| formula | symmetry | method | calculated band gap [eV] |
|---|---|---|---|
| Bi2FeTe4 | Pnma, no. 62 | hybrid DFT (HSE06) | 1.1 |
| SrSc4O6 | Cmcm, no. 63 | hybrid DFT (HSE06) | 0.0 |